Calculated properties

Calculations on As2 Mg1 Pd6 (space group #12) with r2SCAN yield an average Bader volume per Mg atom of 5.4 Å³, an average Bader volume per Pd atom of 17.1 Å³ and an average Bader volume per As atom of 15.6 Å³.
Calculations on HfTi2Se (space group Cmcm) with r2SCAN yield an average Bader volume per Hf atom of 19.0 Å³, an average Bader volume per Ti atom of 14.3 Å³ and an average Bader volume per Se atom of 21.9 Å³.
With r2SCAN, we obtain for Ta6MoOs (space group I4/mmm) an average Bader volume per Ta atom of 16.3 Å³, an average Bader volume per Mo atom of 16.9 Å³ and an average Bader volume per Os atom of 21.7 Å³.
Calculations on Al3 Ca2 Ge1 Pt4 (space group #115) with r2SCAN yield an average Bader volume per Ca atom of 13.5 Å³, an average Bader volume per Pt atom of 30.5 Å³, an average Bader volume per Al atom of 7.0 Å³ and an average Bader volume per Ge atom of 16.8 Å³.